Computed values

57.5Ta2O5–42.5SiO2 glass (mol%)
functional: r2SCAN+rVV10
remark: a learned potential made the glass
density d: 5.88 g/cm^3

Cu4YLaLi2P4 (space group P-3m1), 1/1 SL
functional: r2SCAN
ρ_calc: 5.517 g/cm^3
⟨dNN⟩: 2.483 Å
a: 4.002 Å
c-axis lattice parameter: 13.45 Å
mean bond length at the Y site for 14-fold coordination: 3.069 Å
mean bond length at the La site for 14-fold coordination: 3.196 Å

RuCu2O5 (space group C2/m)
functional: r2SCAN
ρ_calc: 4.85 g/cm^3